Computed values

BaLaO$_{6}$RuSr [R3], -1.5% uniaxial strain along [11-20] by DFT-PBEsol (remark: not the ground state) → lowest optical phonon at the zone centre (negative if imaginary) 67.22 cm⁻¹